Computed values

r2SCAN+rVV10 run on TaF₅ (space group C2/m, monoclinic) finished: mass-specific isochoric heat capacity at 298 K = 0.437 kJ/(kg K)
r2SCAN+rVV10 run on C₄H₁₂N₂NiO₆S₂ (space group P2₁/c, monoclinic) finished: mass-specific isochoric heat capacity at 298 K = 0.889 kJ/(kg K)
r2SCAN+U run on MnO(OH) (space group Pnma) finished: mass-specific isochoric heat capacity at 298 K = 0.676 kJ/(kg K)
r2SCAN+rVV10 run on C₄H₂N₃O₄Rb (space group P2₁/c, monoclinic) finished: mass-specific isochoric heat capacity at 298 K = 0.695 kJ/(kg K)
r2SCAN meta-GGA run on La₂AlN₃ (space group C2/c, monoclinic) finished: mass-specific isochoric heat capacity at 298 K = 0.341 kJ/(kg K)
r2SCAN+rVV10 run on wurtzite LiI finished: mass-specific isochoric heat capacity at 298 K = 0.344 kJ/(kg K)